crystal; symmetry; case; method; remark; work function [eV]; measured
sodium titanium nitride NaTi3N4; R-3m, No. 166; (01-18) facet; r2SCAN; -; 3.01; -
intermetallic ZrGa; I41/amd, No. 141; (101) facet, terminated by Zr over Ga and Zr; r2SCAN; -; 3.40; -
intermetallic Pd6Zn5; I4/mmm, No. 139; (001) facet; r2SCAN; -; 4.79; -
hafnium(III) nitride (HfN); P63/mmc, No. 194; (10-10) facet, film thickness 5.4 Å; rev-vdW-DF2; doubtful; 3.91; HfN (Fm-3m): work function 3.7 eV